Computed values

According to r²SCAN0, CsScHf₃O₈ [Cm, #8] has a volume of the conventional unit cell (26 atoms) of 371.8 Å³.
According to r²SCAN, CaMoO₄ [Pbcn, #60] has a unit-cell volume (24 atoms) of 322.8 Å³.
According to PBEsol, Ti₃ZrO₈ [P-4m2, #115] has a conventional cell volume of 119.8 Å³, a number of atoms in the cell of 12 and a volume per atom of 9.984 Å³.
At the LDA level, Al₂S₃ [R-3c, #167] shows a unit cell volume (hexagonal axes) of 501.1 Å³ and a number of formula units Z of 6.
According to r²SCAN, TiSi17N24 [Pm] has a cell volume V of 443.9 Å³ and a number of atoms in the cell of 42.
At the r²SCAN+rVV10 level, Li15Mg9Pd11AgSn12 [P3m1] shows a conventional cell volume of 799.2 Å³ and a number of atoms in the cell of 48.
At the r²SCAN level, CaRhSiN [P4/nmm, #129] shows a conventional cell volume of 125.0 Å³ and a number of atoms in the cell of 8.
At the r²SCAN level, WReCo₂Si₂ [Cmc2₁, #36] shows a unit-cell volume of 282.2 Å³ and a number of formula units Z of 4.
According to r²SCAN+rVV10, UTeCl₉ [P-1, #2] has a cell volume V (22 atoms) of 641.1 Å³.
According to r²SCAN, CaRuO₄ [P-1, #2] has a volume of the unit cell (Z = 4) of 333.6 Å³.
According to PBEsol, MgAs₂ [I4₁22, #98] has a unit cell volume (Z = 4) of 284.3 Å³.
According to SevenNet-l3i5 (machine-learned potential), In₂AlGaSe₄ [P1, #1] has a unit cell volume of 225.1 Å³ and a number of formula units Z of 1.